Computed values

At the r²SCAN+U level, LiNiPO4 (lithium nickel phosphate) in Cmcm (at T = 600 K) shows a frequency below which heat is carried (50%) of 101 cm-1 and a frequency below which heat is carried (90%) of 263 cm-1. At the hybrid DFT (HSE06) level, lithium terbium thulium selenide (Li3Tb2TmSe6) in C2/m (remark: 4f levels left out) shows a calculated band gap of 2.36 eV. According to DFT (r2SCAN), barium indium gallium germanide (Ba2In4GaGe3) in P-4m2 has a bulk modulus of 47 GPa. At the r²SCAN + spin-orbit coupling level, free carriers (electrons) in niobium sulfide (Nb2S9) in P-1 (remark: The undoped crystal's own electrons and holes change the coefficient by 10 μV/K or more up to 10¹⁸ per cm³ at 900 K, and the second set's often at heavier doping and lower temperature too. Those values hang on the gap, and on giving electrons and holes the same relaxation time. r2SCAN usually makes a gap too narrow. HSE06 gives these bands a gap of 2.04 eV) shows a Seebeck coefficient at 900 K (doping 1e+18 per cm³) of -717 μV/K, a Seebeck coefficient at 900 K (doping 1e+19 per cm³) of -550 μV/K, a Seebeck coefficient at 900 K (doping 1e+20 per cm³) of -352 μV/K and a Seebeck coefficient at 900 K (doping 1e+21 per cm³) of -155 μV/K.